| compound | space group | method | centre wavenumber of the strongest Raman band [1/cm] | area % of the strongest Raman peak | absolute Raman efficiency of the dominant peak [×10⁻⁹ per cm per sr] | total Raman scattering efficiency [×10⁻⁹ per cm per sr] | mean ε∞ |
|---|---|---|---|---|---|---|---|
| tetragonal YAgMgF6 | P42nm | r2SCAN | 214 | 19 | 4.4 | 23 | 2.26 |
| orthorhombic AgCu2PS4 | Pmn21 | r2SCAN | 384 | 46 | 8900 | 19000 | 7.81 |
| CuAuIn2S4 | Fmm2 | r2SCAN | 55 | 20 | 5400 | 27000 | 7.58 |
| AgBS2 | R3c | r2SCAN | 66 | 18 | 300 | 1700 | 5.10 |
| monoclinic BiGaTe | Pm | r2SCAN+rVV10 and r2SCAN | 102 | 76 | 28000 | 37000 | 10.03 |
| PdSi3P4 | I-42m | r2SCAN | 275 | 45 | 26000 | 58000 | 16.47 |
| SrPdTeO6 | P312 | r2SCAN | 587 | 42 | 1000 | 2400 | 4.46 |
| monoclinic Mg2Si5N8 | Cc | r2SCAN | 164 | 28 | 40 | 150 | 3.90 |